Calculated properties

When CsCuZrS3 in Cmcm is calculated with rVV10, the formation energy per atom is -1.4 eV/atom.
When glassy titanium tantalum aluminum oxide (Ta/(Ti+Ta+Al) = 0.36, Al/(Ti+Ta+Al) = 0.11) is calculated with r2SCAN+rVV10 (remark: a learned potential made the glass), the mass density is 5.37 g/cm^3.
When Ti6Sn2O in P-3m1 is calculated with DFT (r2SCAN), the shear elastic modulus is 29.9 GPa, the Young's modulus of elasticity is 83.3 GPa, the Poisson's coefficient ν is 0.39, the ρ is 6.20 g/cm^3, the bulk modulus B is 132 GPa and the universal anisotropy factor AU is 17.
We ran r2SCAN+rVV10 on amorphous Al75Mg25 oxynitride with 10% N (remark: a learned potential made the glass; this method failed its lab check; its conductivities tend to be low) and found that its harmonic (Allen-Feldman) thermal conductivity at 100 K is 0.603 W/(m K), its harmonic (Allen-Feldman) thermal conductivity at 150 K is 0.951 W/(m K), its harmonic (Allen-Feldman) thermal conductivity at 200 K is 1.21 W/(m K), its harmonic (Allen-Feldman) thermal conductivity at 250 K is 1.40 W/(m K), its harmonic (Allen-Feldman) thermal conductivity at 400 K is 1.71 W/(m K) and its harmonic (Allen-Feldman) thermal conductivity at 500 K is 1.81 W/(m K).
We ran DFT (r2SCAN) on MnCoPt2Pd2Ni10 in I4/mmm and found that its formation energy per atom is -0.1 eV/atom.
When ordered Mg0.5Cd0.5Te in Amm2 is calculated with hybrid DFT (HSE06), the calculated band gap Eg is 2.2 eV.
We ran DFT (PBEsol) on Ba2Bi2O2S3 in C2/m (-2.25% biaxial strain in the (100) plane, other dimensions held) and found that its lowest Γ-point phonon frequency excluding acoustic modes (imaginary reported as negative) is 54.01 cm^-1, its ⟨ε∞⟩ is 8.149 and its long-wavelength refractive index n∞ averaged over polarisation directions is 2.855.
When ordered Hf0.5Zr0.5SnO3 in R3m is calculated with r2SCAN+rVV10, the cell volume per atom is 14 Å^3/atom.
We ran DFT (r2SCAN) on Ti4NbC3N2 in R3m and found that its magnetic moment is 0.0 μB per atom.
When Heusler Rh2MnAl is calculated with DFT (r2SCAN), the partial DOS of Rh 4d states at EF per eV and Rh atom is 0.64, the partial DOS of Mn 3d states at EF per eV and Mn atom is 0.29 and the partial DOS of Al 3p states at EF per eV and Al atom is 0.14.
We ran r2SCAN+rVV10 on KPbAlCl6 in P312 and found that its ΔE_hull is 91 meV atom⁻¹, its energy of cohesion is 3.52 eV/atom, its ρ is 3.10 g/cm^3 and its ΔEf with SOC is -1.752 eV/atom.
When K4Fe2O5 in P21/c is calculated with r2SCAN+U, the single-axis rms displacement u_rms (K, 298 K) is 0.127 Å, the single-axis rms displacement u_rms (Fe, 298 K) is 0.084 Å and the single-axis rms displacement u_rms (O, 298 K) is 0.111 Å.
When wolframite-type ScNbO4 is calculated with DFT (r2SCAN), the εs is 25.
We ran optB88-vdW on C2F6S in P21/m (remark: doubtful: it includes the strain energy of another functional's geometry) and found that its formation energy per atom is -0.9 eV/atom.
When C10H13BiCl2O2 in P-1 is calculated with r2SCAN shifted to the HSE06 gap + SOC, the static refractive index n(0) is 1.83, the electronic contribution to the dielectric constant is 3.34, the refractive index n (λ = 589 nm) is 1.88, the optical anisotropy Δn in the long-wavelength limit is 0.109, the 589 nm birefringence is 0.116 and the Abbe value is 21.
When Ca2SnAs2 in P4/mbm is calculated with r2SCAN+rVV10, the average Bader volume of Ca is 14.0 Å³, the average Bader volume of Sn is 30.2 Å³ and the average Bader volume of As is 31.6 Å³.